orthorhombic Mg2CoSe3 (Pmm2) by r2SCAN+rVV10 -> cell volume V 1472 Å³, number of atoms in the cell 72
simple cubic Ge (Pm-3m) by GGA-PBEsol -> volume of the unit cell (1 atom) 19.00 Å³
orthorhombic Mo2TiSi3 (Amm2) by MACE-MPA-0 (machine-learned potential) -> volume of the conventional unit cell 169.8 Å³, number of atoms in the cell 12
cubic Hf8CN (Fm-3m) by OFR2 -> unit cell volume (Z = 4) 726.2 Å³
Heusler Ru2TaGa by r²SCAN -> unit cell volume (16 atoms) 232.6 Å³
triclinic Ca2FeWO6 (P-1) by r2SCAN+U -> volume of the conventional unit cell (20 atoms) 235.8 Å³
antiperovskite Ca3SnO (Pm-3m) by rSCAN -> unit cell volume (Z = 1) 112.0 Å³
rhombohedral RbAgC2N2 (R-3) by revPBE -> volume of the unit cell (hexagonal axes, Z = 9) 1598 Å³, volume per atom 29.60 Å³
trigonal CdBeSeTe (P3m1) by LDA -> unit cell volume 96.21 Å³, number of atoms in the cell 4, volume per atom 24.05 Å³
BaSr7Ta32O88 (P312) by r²SCAN -> unit-cell volume (128 atoms) 1684 Å³
orthorhombic ScAsTe (Pnma) by rev-vdW-DF2 -> conventional cell volume (12 atoms) 266.3 Å³
tetragonal TiNi5P (P4/mmm) by PET-OMat-S (machine-learned potential) -> unit cell volume (Z = 1) 82.48 Å³
tetragonal Cd8SbAsP2I4 (P-4) by r2SCAN+rVV10 -> unit-cell volume (16 atoms) 533.8 Å³
Rb4MnPu3S8 (R-3m) by r2SCAN+rVV10 -> cell volume V (hexagonal axes) 1295 Å³, number of atoms in the cell 48
GaAlP2 (P3m1) by PBEsol+D3(BJ) -> conventional cell volume 80.36 Å³, number of formula units Z 1, volume per atom 20.09 Å³
Ga2BiSb2 (P3m1) by r²SCAN -> unit cell volume 1832 Å³, number of atoms in the cell 60, volume per atom 30.54 Å³
orthorhombic Mo3NbCN2 (Imm2) by GGA-PBEsol -> cell volume V 155.0 Å³, number of atoms in the cell 14, volume per atom 11.07 Å³
monoclinic La2NiIr (Cm) by r²SCAN -> unit cell volume (8 atoms) 224.4 Å³
triclinic Cu2TeI3Br3 (P1) by rVV10 -> unit cell volume 289.9 Å³, number of formula units Z 1
orthorhombic TaCuAl2 (Fmmm) by EAM (force field) (remark: doubtful: it relaxed to a cell whose proportions differ from the given one's by over 8%) -> cell volume V 246.9 Å³, number of atoms in the cell 16
thiospinel CuIr2S4 (Fd-3m) by GGA-PBE -> conventional cell volume (56 atoms) 978.8 Å³
tetragonal TiNi2Pt (P4/mmm) by PET-OMat-S (machine-learned potential) -> volume of the conventional unit cell (Z = 1) 51.83 Å³, volume per atom 12.96 Å³
SiGe (Imm2) by GFN1-xTB (tight binding) -> volume of the conventional unit cell 462.7 Å³, number of atoms in the cell 20
tetragonal Mg2Pt9Ni (P4/mmm) by optB86b-vdW -> unit cell volume (Z = 1) 179.1 Å³, volume per atom 14.92 Å³
Dy2Mo3O12 (P-421m) by r²SCAN -> volume of the unit cell (Z = 2) 570.9 Å³
In8Pb2AsP3 (Pm) by PET-MAD-S 1.6 (machine-learned potential) -> unit cell volume (14 atoms) 353.1 Å³
CoNi2Cu2 (R3m) by EAM (force field) -> unit-cell volume (hexagonal axes, Z = 3) 169.3 Å³
FeSn2Ge (P-3m1) by r²SCAN -> conventional cell volume 1848 Å³, number of atoms in the cell 72, volume per atom 25.66 Å³
triclinic C15H17N3OS (P-1) by r2SCAN+rVV10 -> volume of the unit cell 680.1 Å³, number of formula units Z 2, volume per atom 9.190 Å³
TlBiF4 (R-3m) by r²SCAN (remark: doubtful: two programs disagree under PBEsol) -> unit-cell volume (hexagonal axes, Z = 3) 330.0 Å³
half-Heusler HfIrBi (F-43m) by GGA-PBEsol -> cell volume V (Z = 4) 260.4 Å³
ScIrSn (F-43m) by HSE -> volume of the conventional unit cell 253.7 Å³, number of atoms in the cell 12